Simulation summary

| crystal | symmetry | method | shear modulus of elasticity [GPa] | Young's modulus [GPa] | lateral contraction ratio ν | theoretical density [g cm⁻³] | inverse volume compressibility [GPa] | elastic anisotropy (universal index) |
|---|---|---|---|---|---|---|---|---|
| MnCo5Ga4 | P4/mmm, #123 | DFT-r2SCAN | 92.0 | 235 | 0.28 | 8.92 | 176 | 0.97 |